## MnRb2P2S6 in P21/c
r2SCAN+rVV10 results
elastic constant C11: 79.9 GPa
elastic constant C12: 9.0 GPa
elastic constant C13: 9.7 GPa
elastic constant C22: 35.5 GPa
elastic constant C23: 15.2 GPa
elastic constant C33: 28.1 GPa

## Sn4Ag2La3 in C2/m
DFT (r2SCAN) results
elastic constant C46: 0.1 GPa

## enargite-type copper selenophosphate
DFT (r2SCAN) results
elastic constant C11: 111 GPa
elastic constant C12: 55.0 GPa
elastic constant C13: 40.2 GPa
elastic constant C22: 114 GPa
elastic constant C23: 42.7 GPa
elastic constant C33: 146 GPa

## Al9RhSr in P63/mmc
DFT (r2SCAN) results
elastic constant C11: 97.1 GPa
elastic constant C12: 61.4 GPa
elastic constant C13: 60.8 GPa
elastic constant C33: 179 GPa
elastic constant C44: 52.4 GPa